Simulation summary

* monoclinic NbTiLa$_2$O$_3$N$_3$ (space group Pm, #6), gap: HSE06, wavelength: 633, height: 127: MPB, on r²SCAN with the gap of HSE06 minimum pitch between two waveguides at 633 nm 541 nm